W2VSi2Ge (space group Cmmm, #65); r²SCAN; unit cell volume: 171.0 Å³; number of atoms in the cell: 12
BaAg5Ga2 (space group Immm, #71); r²SCAN; unit cell volume (16 atoms): 342.7 Å³
Eu2Ni2Br (space group P-6m2, #187); r²SCAN; unit cell volume (5 atoms): 118.2 Å³
D019 Ti3Ga (space group P6_3/mmc, #194); GGA-PBEsol; unit cell volume: 126.1 Å³; number of atoms in the cell: 8; volume per atom: 15.76 Å³
W2Ru3Ni (space group P1, #1); HSE; unit cell volume: 82.80 Å³; number of formula units Z: 1
CuPt-ordered In2AsSb (space group R3m); WC; unit cell volume (hexagonal axes, 12 atoms): 381.0 Å³
anti-CdCl2-type cesium oxide; GGA-PBEsol; unit cell volume (hexagonal axes): 304.2 Å³; number of formula units Z: 3; volume per atom: 33.80 Å³
InHfZr2N4 (space group P2/m, #10); r²SCAN; unit cell volume: 97.10 Å³; number of atoms in the cell: 8
NiPdSi (space group P4/nmm); HSE; unit cell volume: 74.78 Å³; number of formula units Z: 2
TaWMo2Si8 (space group Pmmm); r²SCAN; unit cell volume (Z = 1): 163.8 Å³; volume per atom: 13.65 Å³
CsNaThTe3 (space group Cmcm, #63); r²SCAN; unit cell volume (Z = 4): 969.1 Å³
Ru4Rh2NiAl7 (space group C2/m, #12); HSE; unit cell volume: 360.4 Å³; number of formula units Z: 2
TiIr2Ge (space group Fm-3m, #225); r²SCAN; unit cell volume (16 atoms): 235.6 Å³
chalcopyrite lithium indium telluride; HSEsol; unit cell volume (16 atoms): 514.1 Å³
aluminum arsenate (space group I-4, #82); DFT-LDA; unit cell volume (12 atoms): 182.2 Å³
Ti4O (space group Pmmm, #47); r²SCAN; unit cell volume: 211.6 Å³; number of formula units Z: 3